Simulation summary

Q: What does DFT (r2SCAN) give for BaSrLa2 (space group P4mm)?
A: The interband part of Im ε(ω) at a photon energy of 0.5 eV is 67, the interband part of Im ε(ω) at a photon energy of 0.75 eV is 48, the interband part of Im ε(ω) at a photon energy of 1 eV is 41, the interband part of Im ε(ω) at a photon energy of 1.25 eV is 34, the interband part of Im ε(ω) at a photon energy of 1.5 eV is 24 and the interband part of Im ε(ω) at a photon energy of 2 eV is 13.

Q: What does DFT (r2SCAN) give for ordered MgTa₀.₂₅Nb₀.₇₅N₂ (space group R3̄m)?
A: The interband part of Im ε(ω) at a photon energy of 3 eV is 7.6 and the interband part of Im ε(ω) at a photon energy of 5 eV is 3.5.